DFT results

Task: estimate the r²SCAN result for Li3YBr6 (lithium yttrium bromide) (No. 225).
Answer: cell volume V (Z = 4) 1257 Å³

Task: estimate the r²SCAN result for Na5SbO5 (C2/c).
Answer: unit cell volume (Z = 4) 611.6 Å³ and volume per atom 13.90 Å³

Q: What does r²SCAN give for Ce2InGe2 (No. 127)?
A: The volume of the conventional unit cell (Z = 2) is 251.0 Å³.

Q: What does HSE06 give for LuZr3 (No. 123)?
A: The conventional cell volume (Z = 1) is 100.3 Å³.

Q: What does r²SCAN give for SrAg2GeSi (No. 107)?
A: The unit cell volume (Z = 2) is 208.2 Å³.

Task: estimate the SevenNet-l3i5+D3(BJ) (machine-learned potential) result for Al2Sn4O11 (No. 2).
Answer: unit cell volume 216.0 Å³ and number of formula units Z 1

Q: What does r²SCAN give for rock-salt lanthanum monosulfide (No. 225)?
A: The unit cell volume is 204.1 Å³ and the number of atoms in the cell is 8.

Task: estimate the HSE06+D3(BJ) result for Al4SeS3H4 (P1).
Answer: cell volume 225.7 Å³, number of atoms in the cell 12 and volume per atom 18.81 Å³

Q: What does r2SCAN+rVV10 give for Tl3VSe2S2 (Fmm2)?
A: The volume of the conventional unit cell is 885.4 Å³ and the number of atoms in the cell is 32.

Task: estimate the r²SCAN result for CoPt2In3 (P-3m1) (remark: doubtful).
Answer: cell volume V (Z = 1) 104.3 Å³

Q: What does r²SCAN give for RbGaAs2O7 (No. 2)?
A: The cell volume is 316.1 Å³, the number of atoms in the cell is 22 and the volume per atom is 14.37 Å³.

Task: estimate the PBEsol result for ZnGePSb (No. 8).
Answer: cell volume V 189.3 Å³, number of formula units Z 2 and volume per atom 23.67 Å³